crystal  symmetry  theory  cell volume [Å³]  number of formula units Z
trigonal lithium hexafluorotitanate (Li₂TiF₆)  No. 162  mBEEF  90.45  1